DFT results

formula & space group & method & electrons' mean free path at 300 K [nm] \\
\hline
SrPtSb & P-6m2 & r2SCAN & 6.367 \\